{"formula": "ordered BSe0.5S0.5", "sg": "R3m", "xc": "HSE", "volume of the conventional unit cell (hexagonal axes, 12 atoms) [Å³]": 205.6}
{"formula": "TiMo2Al2 intermetallic", "sg": "P4/mbm", "xc": "r²SCAN", "volume of the conventional unit cell (10 atoms) [Å³]": 154.6}